DFT results

Q: What does r2SCAN+rVV10 give for RbK3Pt2As2 (Pm)?
A: The As 4s orbital occupancy per atom is 1.7, the band center ε_4s − EF of occupied As states is -10.51 eV, the As 4p orbital occupancy per atom is 4.2 and the band center ε_4p − EF of occupied As states is -2.26 eV.

Task: estimate the r²SCAN result for Ta₃WS₆ (R3, #146) (ε_[112̄0] = +0.8%, uniaxial).
Answer: mean density of states in a window of roughly ±0.2 eV centred on EF 0.527 states/eV per atom, elastic strain energy -0.538 meV/atom and uniaxial stress (tension positive) -0.633 GPa

Task: estimate the r²SCAN result for PtCd3 (P4/mmm) (remark: doubtful: two programs disagree under PBEsol).
Answer: mean Gruneisen parameter ⟨γ⟩ (300 K) 2.818

Q: What does r²SCAN give for ordered Sc₀.₁₂₅Ga₀.₈₇₅N (Cm, #8) (remark: signs depend on the cell's orientation)?
A: The r21 is 0.21 pm/V, the r11 is -0.19 pm/V, the r51 is 0.04 pm/V and the r13 is 0.03 pm/V.

Task: estimate the r²SCAN result for Cd6PtAg (Amm2).
Answer: lowest optical phonon frequency at Γ (imaginary shown as negative) 26.77 cm-1

Q: What does r²SCAN give for the K/Ga₂AsP(110) contact?
A: The interface energy is -0.11 J/m^2.

Task: estimate the r2SCAN+rVV10 result for PdSiSe₃ (C2/m, #12) (ε_[100] = +1%, uniaxial).
Answer: electron effective mass m* 0.38 m0

Task: estimate the r²SCAN result for La₄Ir (Cmce, #64).
Answer: Drude plasma frequency 2.42 eV, root mean square (RMS) electron velocity on the Fermi surface 2.88 ×10⁵ m/s, electrical resistivity times electron MFP 26.2 ×10⁻¹⁶ Ω m², ωp,min 2.13 eV, maximum plasma frequency 2.59 eV and resistivity scaling figure of merit ρλ for the best axis 23.6 ×10⁻¹⁶ Ω m²

Q: What does r2SCAN+rVV10 give for C₁₄H₁₄MoO₆ (P1̄, #2)?
A: The hull distance is 267 meV/atom, the atomisation energy per atom is 5.02 eV per atom and the crystal density is 1.82 g/cm³.

Task: estimate the PBEsol result for Tl₂SeSO₅ (P1, #1) (cell parameters taken from Cs₂SeSO₅).
Answer: lowest optical phonon frequency at Γ (imaginary shown as negative) 17.55 cm-1

Q: What does r²SCAN give for ZrNbC₂ (R3̄m, #166)?
A: The intrinsic resistivity at 300 K is 22.5 μΩ cm.
Experiment gives Zr0.5Nb0.5C (alloy, Fm-3m) a resistivity of 68 μΩ cm (before irradiation).

Q: What does r²SCAN give for CaPd6Bi4 (P-6m2)?
A: The Vzz at the Ca nucleus is -1.21 ×10²¹ V/m², the ηQ(Ca) is 0.00, the magnitude of CQ(Ca) is 1.20 MHz and the highest NQR transition frequency for Ca is 0.257 MHz.

Task: estimate the r2SCAN+rVV10 result for C₄H₁₀N₄Na₂O₇ (P1̄, #2).
Answer: H 1s orbital occupancy per atom 0.5 and centroid of the occupied H 1s PDOS (E_VBM = 0) -5.71 eV

Task: estimate the r²SCAN result for ordered Hf₂Fe₂CuRhAl₀.₅In₁.₅ (Fmm2, #42) (remark: not the ground state).
Answer: mean density of states in a window of roughly ±0.4 eV centred on EF 0.694 states/eV per atom, spin polarisation in the vicinity of the Fermi level -23.95 % and maximum atom-resolved spin moment 1.891 μB

Task: estimate the r²SCAN result for mullite-type Bi₂Al₄O₉.
Answer: net magnetic moment μ 0.00 Bohr magnetons per atom

Task: estimate the BEEF-vdW result for Cd5HgS4Se2 (C2).
Answer: V/N 25.0 Å3/atom

Task: estimate the PBEsol+DMFT result for CaMnIrGe₂ (I4̄m2, #119).
Answer: maximum PM-phase persistent d-shell moment 2.675 μB and maximum instantaneous local moment of a d shell 3.036 μB

Q: What does r²SCAN give for Sr₃PtAl₃Ge₂ (P6̄2m, #189)?
A: The electronic density of states at the Fermi level N(EF) is 0.38 per eV per atom.

Q: What does mBEEF give for CoNi₂ (I4/mmm, #139)?
A: The enthalpy of formation is -0.03 eV per atom.

Q: What does r²SCAN give for ordered Mg₀.₅Cd₀.₅GeAs₂ (I4̄, #82) (temperature: 300)?
A: The κL along c at 300 K (r2SCAN-BTE) is 8.40 W m-1 K-1.

Task: estimate the r²SCAN result for CaCuSF (P4/nmm, #129).
Answer: average on-site force constant of Ca 105 N/m, average on-site force constant of Cu 42 N/m, average on-site force constant of S 106 N/m and average on-site force constant of F 98 N/m

Q: What does r²SCAN give for MgFe3Ru3P4 (P-6m2)?
A: The Vzz at the Ru nucleus is 6.14 ×10²¹ V/m², the ηQ(Ru) is 0.85, the magnitude of CQ(Ru) is 68.3 MHz and the highest NQR transition frequency for Ru is 18.5 MHz.

Q: What does r²SCAN give for Tb₂OSeF₂ (P6₃/m, #176)?
A: The hole eff. mass (ab plane) is 18 m0 and the m*h,∥c is 0.52 m0.

Task: estimate the r2SCAN with HSE06 band edges result for K(Au) in KAu(IO₃)₄ (C2, #5) (chemical potential limit: equilibrium with host decomposition phases).
Answer: energy of formation for net charge 0 with the electron chemical potential at the VBM 2.61 eV and energy of formation for net charge -2 with the electron chemical potential at the VBM 6.26 eV